Simulation summary

Ni15AlGe4 (P4/mmm) by r2SCAN => aluminum electric field gradient (V_zz) -0.05 ×10²¹ V/m², EFG asymmetry (Al) 0.00, absolute value of eQV_zz/h at the aluminum nucleus 0.189 MHz, highest-frequency Al NQR line 0.057 MHz
YCo2RhB2 (Cmmm) by r2SCAN => yttrium electric field gradient (V_zz) 13.0 ×10²¹ V/m², EFG asymmetry (Y) 0.06, cobalt electric field gradient (V_zz) -4.28 ×10²¹ V/m², EFG asymmetry (Co) 0.86, absolute value of eQV_zz/h at the cobalt nucleus 43.4 MHz, highest-frequency Co NQR line 8.58 MHz
CaTaBO5 (C2/c) by r2SCAN => calcium electric field gradient (V_zz) 6.97 ×10²¹ V/m², EFG asymmetry (Ca) 0.86, absolute value of eQV_zz/h at the calcium nucleus 6.87 MHz, highest-frequency Ca NQR line 1.36 MHz, tantalum electric field gradient (V_zz) -26.5 ×10²¹ V/m², EFG asymmetry (Ta) 0.85
LaPd4As2 (Cmmm) by r2SCAN => lanthanum electric field gradient (V_zz) -6.10 ×10²¹ V/m², EFG asymmetry (La) 0.29, absolute value of eQV_zz/h at the lanthanum nucleus 30.4 MHz, highest-frequency La NQR line 6.45 MHz, arsenic electric field gradient (V_zz) 16.0 ×10²¹ V/m², EFG asymmetry (As) 0.13
Au5Sb (P-62m) by r2SCAN => antimony electric field gradient (V_zz) -5.46 ×10²¹ V/m², EFG asymmetry (Sb) 0.00, absolute value of eQV_zz/h at the antimony nucleus 71.7 MHz, highest-frequency Sb NQR line 21.5 MHz
LuRu4B4 (I41/acd) by r2SCAN => lutetium electric field gradient (V_zz) -9.81 ×10²¹ V/m², EFG asymmetry (Lu) 0.01, absolute value of eQV_zz/h at the lutetium nucleus 828 MHz, highest-frequency Lu NQR line 177 MHz, ruthenium electric field gradient (V_zz) -5.67 ×10²¹ V/m², EFG asymmetry (Ru) 0.88
Sc2AgAu2 (P4/mbm) by r2SCAN => scandium electric field gradient (V_zz) 2.89 ×10²¹ V/m², EFG asymmetry (Sc) 0.50, absolute value of eQV_zz/h at the scandium nucleus 15.4 MHz, highest-frequency Sc NQR line 3.20 MHz, silver electric field gradient (V_zz) 12.8 ×10²¹ V/m², EFG asymmetry (Ag) 0.00
RbCeAgSe3 (Cmcm) by r2SCAN+rVV10 => rubidium electric field gradient (V_zz) 1.42 ×10²¹ V/m², EFG asymmetry (Rb) 0.11, absolute value of eQV_zz/h at the rubidium nucleus 4.58 MHz, highest-frequency Rb NQR line 2.30 MHz, silver electric field gradient (V_zz) -2.67 ×10²¹ V/m², EFG asymmetry (Ag) 0.39